Within WC, the (010) surface of InAlPAs (Cm) (4.1 Å film) is found to have a surface ionization energy of 5.48 eV.

Within HSE06, Br2CSe4 (Pna21, orthorhombic) is found to have a theoretical band gap of 2.23 eV.

Within r²SCAN, Ga3Hf3NiRh2 (P-62m, hexagonal) is found to have a mean interband ε2 from 800 to 2500 nm of 25.

Br4KMnTl (P21/m, monoclinic) was studied in r2SCAN+U+rVV10, where its hole mass (along b) equals 7.4 m_e, its hole mass (at 19° from [10−1]) equals 12 m_e and its hole mass (at 8° from [101]) equals 22 m_e.

Within r2SCAN+rVV10 with HSE06 band edges, the trigonal MgI2(01-11)/tetragonal AlGaAs2(100) [zincblende (110)] heterojunction is found to have a valence offset (film less substrate) of -1.53 eV and a conduction offset (film less substrate) of 0.860 eV.

antiperovskite CuFe3N was studied in PET-OMat-S (machine-learned potential), where its lowest optical phonon at the zone centre (negative if imaginary) equals 138.0 cm⁻¹.

Br3EuFr (Cmcm, orthorhombic) was studied in r2SCAN+rVV10 shifted to the HSE06 gap, where its refractive index at long wavelengths equals 1.74, its electronic permittivity equals 3.03, its refractive index at 589 nm equals 1.78, its birefringence at long wavelengths equals 0.029, its birefringence at 589 nm equals 0.041 and its Abbe number equals 24.

Within r2SCAN+rVV10, BaS2Sn2 (10-12) (P-3m1, trigonal) is found to have a surface ionization energy of 4.17 eV.

GeHfSi (Cmcm, orthorhombic) (spin-orbit: if heavy) was studied in the Boltzmann equation for a metal (r2SCAN, scaled by Ziman's formula, with PBEsol's spin-orbit correction), where its phonon-limited resistivity at 77 K by Ziman's formula in r2SCAN, with any correction for spin-orbit coupling equals 2.67 μΩ cm.

Within r²SCAN, Ca2CuPd3 (R-3m, rhombohedral) is found to have a quadrupole coupling size (Pd) of 198 MHz, a highest NQR line (Pd) of 56.9 MHz, a field gradient Vzz (Cu) of -5.13 ×10²¹ V/m², a field gradient's asymmetry (Cu) of 0.00, a quadrupole coupling size (Cu) of 27.3 MHz and a highest NQR line (Cu) of 13.6 MHz.

Sc2HfS4 (Cmmm) was studied in r²SCAN, where its absorption of a small sphere in water (400 to 700 nm) equals 12 μm²/μm³ and its absorption of a small sphere in water (700 to 1350 nm) equals 26 μm²/μm³.

Within r²SCAN, Ag2MgSn (P4/mmm, tetragonal) is found to have a field gradient Vzz (Mg) of 0.31 ×10²¹ V/m², a field gradient's asymmetry (Mg) of 0.00, a quadrupole coupling size (Mg) of 1.48 MHz, a highest NQR line (Mg) of 0.444 MHz, a field gradient Vzz (Ag) of -5.54 ×10²¹ V/m² and a field gradient's asymmetry (Ag) of 0.00.